compound	symmetry	method	remark	result
CrTa2F12	P-1, triclinic	r2SCAN+U+rVV10	-	elastic stiffness constant C44 15.4 GPa; elastic stiffness constant C55 19.7 GPa; elastic stiffness constant C66 9.9 GPa; elastic stiffness constant C14 -2.9 GPa; elastic stiffness constant C15 -1.5 GPa; elastic stiffness constant C16 -0.2 GPa
MgHg4Te5	I-4m2, tetragonal	r2SCAN+rVV10	-	Pugh's ductility index (B/G) 3.19; compressional wave velocity 2.91 km s⁻¹; shear-wave speed cs 1.37 km s⁻¹; mean sound velocity vm 1.54 km s⁻¹; Debye temperature 141 K; glass limit of κ_lat 0.30 W/m·K
CdHg2Se2Te	Cmc21, orthorhombic	Stillinger-Weber (force field)	without LO-TO splitting	highest-frequency Γ mode without LO–TO splitting 229 cm^-1
IrZnGa2	Cmcm, orthorhombic	DFT (r2SCAN)	-	Fermi-level DOS including spin-orbit effects 0.33 per eV per atom
Ba2CaGa2P4	C2/m, monoclinic	r2SCAN+rVV10	without LO-TO splitting	highest-frequency Γ mode without LO–TO splitting 355 cm^-1
Ti2Ni3Zn	P-3m1	DFT (r2SCAN)	-	B0 172 GPa
CaAgCuSi2	F222, orthorhombic	mBEEF	-	calculated bandgap 0.00 eV
MgScCuSn	F-43m, cubic	DFT (r2SCAN)	-	minimum optical phonon frequency ω_min at the Γ point (imaginary modes negative) 78.83 cm^-1; electron-phonon coupling constant λ 0.421; 300 K electron mean free path 6.901 nm
Ti2VO5(OH)	P21/c, monoclinic	r2SCAN+U	-	valence band edge splitting ΔEv between spin channels 1.63 eV; E_CBM(opposite spin) − E_CBM 0.29 eV
In3S	R-3m, rhombohedral	r2SCAN+rVV10	-	volume per atom 24.6 A^3/atom
BaLaCuCoO5	P4mm, tetragonal	r2SCAN+U	-	total magnetic moment per atom 0.00 μB/atom
Co2AlNi2	C2/m, monoclinic	optB88-vdW	doubtful: it includes the strain energy of another functional's geometry	formation enthalpy -0.21 eV per atom